r2SCAN+rVV10 with HSE06 band edges gives an Au (100)/TlF3 (010) Schottky contact (remark: this method failed a lab check: a barrier's change between two metals on one substrate) an n-type Schottky barrier of -0.578 eV and a p-type Schottky barrier of 3.82 eV.
r2SCAN predicts that Sc3O2F5 (Pnma) has an avg. Bader charge (Sc) of 2.19 e, an avg. Bader charge (O) of -1.32 e and an avg. Bader charge (F) of -0.79 e.